Task: estimate the r2SCAN result for NiAl3 in Pnma, no. 62.
Answer: volume of the conventional unit cell 229.1 Å³ and number of formula units Z 4

Task: estimate the PET-OMat-S (machine-learned potential) result for rhombohedral Bi in R-3m, no. 166.
Answer: volume of the conventional unit cell (hexagonal axes, 6 atoms) 219.9 Å³

Q: What does LDA give for LaTlTe2 in R-3m, no. 166?
A: The volume of the conventional unit cell (hexagonal axes) is 414.9 Å³ and the number of atoms in the cell is 12.

Q: What does r2SCAN give for La4Au2O9 in Pbcn, no. 60?
A: The volume of the conventional unit cell is 931.8 Å³, the number of formula units Z is 4 and the volume per atom is 15.53 Å³.

Task: estimate the HSEsol result for Ag18Bi5RhSe18 in P1.
Answer: volume of the conventional unit cell 994.1 Å³, number of formula units Z 1 and volume per atom 23.67 Å³

Task: estimate the LDA result for Al3ZnIn2 in P4/mmm, no. 123.
Answer: volume of the conventional unit cell (Z = 1) 111.8 Å³

Q: What does rev-vdW-DF2 give for Pt3PdGeSi3 in Pm, no. 6?
A: The volume of the conventional unit cell is 125.7 Å³ and the number of atoms in the cell is 8.

Task: estimate the MS0 result for CrNi6Al in P4/mmm, no. 123 (remark: doubtful).
Answer: volume of the conventional unit cell 86.47 Å³ and number of atoms in the cell 8

Task: estimate the PET-MAD-S 1.6 (machine-learned potential) result for In3GaAl3Sb7 in R3m, no. 160.
Answer: volume of the conventional unit cell (hexagonal axes) 1331 Å³, number of atoms in the cell 42 and volume per atom 31.70 Å³

Q: What does r2SCAN+U give for Ni2FeSbO6 in R3, no. 146?
A: The volume of the conventional unit cell (hexagonal axes) is 316.5 Å³ and the number of atoms in the cell is 30.

Task: estimate the r2SCAN+D3(BJ) result for Cd3Sn5O8 in P4mm, no. 99.
Answer: volume of the conventional unit cell 277.7 Å³, number of atoms in the cell 16 and volume per atom 17.36 Å³

Task: estimate the r2SCAN result for YPd in Pnma, no. 62.
Answer: volume of the conventional unit cell (Z = 4) 178.0 Å³

Q: What does r2SCAN give for BAlSb2 in R3m?
A: The volume of the conventional unit cell (hexagonal axes, Z = 3) is 284.8 Å³ and the volume per atom is 23.74 Å³.

Task: estimate the r2SCAN result for Co2RhPt in I4/mmm.
Answer: volume of the conventional unit cell 104.8 Å³ and number of formula units Z 2

Task: estimate the r2SCAN result for chalcopyrite BeSiAs2 in I-42d.
Answer: volume of the conventional unit cell 303.0 Å³ and number of atoms in the cell 16

Task: estimate the PBE result for SmLuS2F2 in P63mc, no. 186.
Answer: volume of the conventional unit cell (12 atoms) 240.4 Å³